1. Ba$_{2}$V$_{2}$Te$_{2}$O$_{11}$ (P2$_{1}$/m, monoclinic): LAK volume of the unit cell 567.5 Å³, number of atoms in the cell 34, volume per atom 16.69 Å³
2. InGa$_{2}$Al$_{3}$P$_{5}$N (Cm, monoclinic): PET-MAD-S 1.6 (machine-learned potential) volume of the unit cell (Z = 2) 463.6 Å³
3. pyrite-type PdS$_{2}$ (Pa$\bar{3}$, cubic): PBE volume of the unit cell (12 atoms) 211.0 Å³
4. ReBe16Sn7Ge8As32 (P-4): r2SCAN volume of the unit cell (64 atoms) 1336 Å³
5. Ca4PBiBr2 (P2/m): r2SCAN volume of the unit cell 240.8 Å³, number of formula units Z 1, volume per atom 30.10 Å³
6. ZrTiAsO (P4/nmm): r2SCAN volume of the unit cell 119.0 Å³, number of atoms in the cell 8
7. Sc$_{3}$Ir$_{2}$Ga$_{9}$ (Immm, orthorhombic): r2SCAN volume of the unit cell 459.5 Å³, number of atoms in the cell 28, volume per atom 16.41 Å³
8. Ba$_{2}$NiSn$_{6}$ (Amm2, orthorhombic): r2SCAN volume of the unit cell 545.0 Å³, number of atoms in the cell 18
9. Li3As (P63/mmc): r2SCAN volume of the unit cell 126.8 Å³, number of formula units Z 2
10. TiInF$_{6}$ (R$\bar{3}$m, rhombohedral): SevenNet-l3i5 (machine-learned potential) volume of the unit cell (hexagonal axes) 316.7 Å³, number of atoms in the cell 24, volume per atom 13.20 Å³
11. YRh$_{3}$Ga$_{2}$ (P6/mmm, hexagonal): r2SCAN+SOC volume of the unit cell (Z = 1) 101.0 Å³
12. Na$_{3}$BaLaO$_{4}$ (C2/m, monoclinic): r2SCAN volume of the unit cell (Z = 4) 627.1 Å³